{"compound": "MgZr2Mn", "space_group": "P4/mmm", "method": "r2SCAN meta-GGA", "formation energy [eV atom⁻¹]": 0.0}
{"compound": "clinopyroxene CaZnGe2O6", "space_group": "C2/c", "system": "substitutional Li impurity at the Zn site", "method": "HSE06 hybrid DFT", "remark": "further charges may be stable", "acceptor ionization energy (0/−1) [eV]": 0.69, "E_CBM - E(0/−1) [eV]": 3.82}
{"compound": "NbAl12", "space_group": "Im-3", "method": "r2SCAN meta-GGA", "elastic tensor component C11 [GPa]": 131, "elastic tensor component C12 [GPa]": 58.2, "elastic tensor component C44 [GPa]": 22.5}
{"compound": "B2 CaHg", "method": "r2SCAN meta-GGA", "electronic density of states N(EF) with SO coupling [per eV per atom]": 0.57}
{"compound": "CuZn(SO4)2", "space_group": "P2_1/c", "system": "at 600 K", "method": "r2SCAN meta-GGA", "frequency ω at which the normalized cumulative κL reaches 50% [cm-1]": 59, "frequency ω at which the normalized cumulative κL reaches 90% [cm-1]": 252}
{"compound": "Ca2CuZn2P3 (11-20)", "space_group": "P6_3/mmc", "system": "outermost layer Ca2CuZn2P3, subsurface Ca2CuZn2P3, from the bulk band edges", "method": "r2SCAN meta-GGA", "surface EA [eV]": 3.1}
{"compound": "MgHg2 (111)", "space_group": "I4/mmm", "method": "DFT (PBEsol)", "surface energy σ [J/m^2]": 0.6}
{"compound": "Mg2In9Sn", "space_group": "P4/mmm", "method": "r2SCAN meta-GGA", "width of the photon-energy range with hyperbolic dispersion [eV]": 0.00, "average imaginary part of the interband relative permittivity (800–2500 nm)": 98}
{"compound": "SrSi7N10", "space_group": "Pc", "system": "at 300 K", "method": "r2SCAN meta-GGA", "median MFP of heat-carrying phonons [nm]": 5.1, "v_median of heat-carrying phonons [km/s]": 2.3, "median lifetime of the phonons responsible for heat conduction [ps]": 2.4}
{"compound": "P2TeS6", "space_group": "R3", "method": "r2SCAN+rVV10", "average Bader volume of P [Å³]": 10.9, "average Bader volume of Te [Å³]": 20.6, "average Bader volume of S [Å³]": 28.4}
{"compound": "Ca2Pt7GaAs3", "space_group": "I-4m2", "method": "r2SCAN meta-GGA", "L*": 79, "a*": -1, "color parameter b*": 6, "CIELAB chroma": 6}
{"compound": "Cu3TaTeS3", "space_group": "R3m", "method": "r2SCAN meta-GGA", "u_rms,∥c(Cu, 298 K) [Å]": 0.115, "u_rms,⊥c(Cu, 298 K) [Å]": 0.121, "u_rms,∥c(Ta, 298 K) [Å]": 0.076, "u_rms,⊥c(Ta, 298 K) [Å]": 0.078, "u_rms,∥c(Te, 298 K) [Å]": 0.084, "u_rms,⊥c(Te, 298 K) [Å]": 0.105}